* Al₂Ga₄P₃As₃ (P1, no. 1): DFT-PBEsol volume of the unit cell (Z = 1) 257.3 Å³
* MgCdTe₂ (P4̄m2, no. 115): SevenNet-l3i5 (machine-learned potential) cell volume V 141.6 Å³, number of formula units Z 1
* Ba5Sb2OTe (P4/mmm): DFT (r2SCAN) volume of the conventional unit cell (9 atoms) 349.1 Å³
* CaYbI4 (C2/m): r²SCAN+rVV10 unit cell volume (Z = 2) 475.7 Å³
* VNi₂Bi (I4/mmm, no. 139): DFT (r2SCAN) unit-cell volume (Z = 4) 281.9 Å³
* CuInSe2 (Cmmm): r²SCAN+rVV10 unit cell volume 407.5 Å³, number of atoms in the cell 16, volume per atom 25.47 Å³
* La3N2S (P-3m1): DFT (r2SCAN) cell volume (Z = 1) 124.5 Å³
* Rb₂Pd₃Se₄ (Fddd, no. 70): DFT-PBEsol unit cell volume (72 atoms) 1894 Å³
* ZnSnWSe₅ (P3m1, no. 156): r²SCAN+rVV10 unit cell volume 186.2 Å³, number of formula units Z 1
* Ca₃GeN (Pm3̄m, no. 221): SevenNet-l3i5 (machine-learned potential) unit-cell volume 112.3 Å³, number of formula units Z 1, volume per atom 22.47 Å³
* ThNF (R3̄m, no. 166): r²SCAN+SOC unit cell volume (hexagonal axes, 18 atoms) 282.4 Å³
* Tm₆InPb (Fm3̄m, no. 225): DFT (r2SCAN) volume of the conventional unit cell (32 atoms) 873.0 Å³
* Mn2CrSbS6 (C2/c): r²SCAN+rVV10 volume of the conventional unit cell 1622 Å³, number of formula units Z 8, volume per atom 20.27 Å³
* MgAlSc₈Cd₂Zn₄ (P2/m, no. 10): DFT-PBEsol volume of the unit cell (Z = 1) 311.6 Å³
* LaAuInGa₂ (Imm2, no. 44): r²SCAN+SOC unit cell volume (10 atoms) 220.6 Å³, volume per atom 22.06 Å³
* BaCaSeTe (P21/m): DFT-PBEsol volume of the unit cell (8 atoms) 264.2 Å³
* Li₂CaNb₂O₇ (I4/mmm, no. 139): SevenNet-0 (machine-learned potential) unit cell volume 293.6 Å³, number of atoms in the cell 24
* BSbO4 (P6422): PBEsol+D3 unit cell volume (18 atoms) 262.0 Å³
* avogadrite (KBF₄) (Pnma, no. 62): hybrid DFT (HSE06) unit-cell volume 343.4 Å³, number of formula units Z 4
* CaRuFeP₂ (I4̄m2, no. 119): DFT-PBEsol unit cell volume (Z = 2) 148.2 Å³, volume per atom 14.82 Å³
* PdTaF₆ (Fm3̄m, no. 225): DFT-PBEsol cell volume V (32 atoms) 623.5 Å³
* InTiN₂ (P3, no. 143): DFT (r2SCAN) volume of the conventional unit cell 1040 Å³, number of atoms in the cell 80
* brucite-type H₂ZnO₂: MACE-MPA-0+D3(BJ) (machine-learned potential) conventional cell volume 41.38 Å³, number of formula units Z 1, volume per atom 8.277 Å³
* Co (I4/mmm, no. 139): optB88-vdW cell volume V 21.87 Å³, number of atoms in the cell 2